Calculated properties

In4SbTe3 in I4/mmm / PBEsol / conventional cell volume (16 atoms) 458.8 Å³
scheelite-type CaSeO4 / HSE06 / conventional cell volume (Z = 4) 300.2 Å³
ZnCoZr3 in Cmcm / r2SCAN / conventional cell volume 372.0 Å³ / number of atoms in the cell 20
Mo3ReSb2S4 in Pm / MACE-MPA-0 (machine-learned potential) / conventional cell volume (Z = 1) 190.3 Å³ / volume per atom 19.03 Å³
CsBiS2O8 in P-3 / r2SCAN+rVV10 / conventional cell volume 199.8 Å³ / number of atoms in the cell 12
Ge2Sn5C in Amm2 / r2SCAN / conventional cell volume 436.7 Å³ / number of formula units Z 2 / volume per atom 27.29 Å³
Co2FeSc in R-3m / r2SCAN / conventional cell volume (hexagonal axes, 36 atoms) 489.2 Å³
AsP3 in P-3m1 / HSE06+D3(BJ) (remark: doubtful: it relaxed to a cell whose proportions differ from the given one's by over 8%) / conventional cell volume 151.4 Å³ / number of atoms in the cell 8
PdIr4La2Ge3 in P-4m2 / r2SCAN / conventional cell volume 188.0 Å³ / number of formula units Z 1
ScLuO2Br2 in P4mm / optB88-vdW / conventional cell volume 114.3 Å³ / number of formula units Z 1
face-centered cubic Ru / r2SCAN / conventional cell volume 54.20 Å³ / number of atoms in the cell 4
NbVSi in P4/nmm / PBEsol / conventional cell volume (Z = 2) 86.48 Å³
CuNiPtSc in Pmmm / HSE06 / conventional cell volume (4 atoms) 56.24 Å³
CdLi3 in Fm-3m / PBE+D3(BJ) / conventional cell volume 268.0 Å³ / number of atoms in the cell 16 / volume per atom 16.75 Å³
W2SnZrN6 in P4/mmm / r2SCAN+rVV10 / conventional cell volume 140.6 Å³ / number of atoms in the cell 10 / volume per atom 14.06 Å³
Zn2Cu2MgSr in P-3m1 / r2SCAN / conventional cell volume (6 atoms) 116.2 Å³